Cr₈Al (I4/mmm, #139) by DFT (PBEsol) -> unit cell volume 205.7 Å³, number of atoms in the cell 18, volume per atom 11.43 Å³
ZrAgAl (P6̄2m, #189) by N12 -> conventional cell volume 166.6 Å³, number of formula units Z 3